r2SCAN with spin–orbit coupling gives monoclinic Rb2PbIn2O6 in C2/m a spin splitting ΔE_VB of 0.00 meV, a linear-in-k valence-band spin-splitting parameter of 0.00 eV Å, a conduction band spin-splitting energy of 0.00 meV and a coefficient α of the linear-in-k spin splitting in the conduction band of 0.00 eV Å.